DFT results

Within r2SCAN, elpasolite YNaCs2F6 is found to have a volume of the unit cell of 731.7 Å³ and a number of atoms in the cell of 40.
rock-salt ZrN (space group Fm-3m) was studied in RPBE, where its volume of the unit cell equals 97.88 Å³ and its number of atoms in the cell equals 8.
Within BEEF-vdW, HgTlCl3 (space group Pnma) is found to have a volume of the unit cell (Z = 4) of 670.6 Å³ and a volume per atom of 33.53 Å³.
ordered Ga0.2Al0.8As (space group I-4) was studied in PBEsol, where its volume of the unit cell (20 atoms) equals 457.7 Å³ and its volume per atom equals 22.88 Å³.
LaAgIn2 (space group R3m) was studied in MS0, where its volume of the unit cell (hexagonal axes) equals 295.9 Å³ and its number of formula units Z equals 3.
Within PBEsol, ZnCdCa2Se4 (space group Amm2) is found to have a volume of the unit cell of 472.8 Å³ and a number of formula units Z of 2.
Zr2BiAuO6 (space group P4/mmm) was studied in PBEsol, where its volume of the unit cell equals 135.8 Å³ and its number of formula units Z equals 1.
NiCoScB2 (space group I-4m2) was studied in r2SCAN+rVV10, where its volume of the unit cell (10 atoms) equals 99.77 Å³.
TiZn2Te4 (space group P3) was studied in r2SCAN+rVV10, where its volume of the unit cell equals 2211 Å³ and its number of atoms in the cell equals 77.
MoGe (space group P213) was studied in HSE06, where its volume of the unit cell equals 121.1 Å³ and its number of formula units Z equals 4.
Within r2SCAN+U, Cu7YCa7KF32 (space group P2) is found to have a volume of the unit cell (Z = 1) of 617.8 Å³.
Within PBEsol, GaB2As3 (space group Imm2) is found to have a volume of the unit cell (Z = 2) of 194.9 Å³ and a volume per atom of 16.24 Å³.